AuLi5O2Te (P4/mmm) | PBEsol | average electron effective mass: 0.46 m0
CaLa2O4 (Fd-3m) | r²SCAN+D3(BJ) | average electron effective mass: 0.89 m0
Al4BaO12Sb2 (I4/m) | r²SCAN | average electron effective mass: 0.47 m0
Cs3KO6Rb2 (Imm2), biaxially strained by +2.4% in the (001) plane | N12 | average electron effective mass: 0.67 m0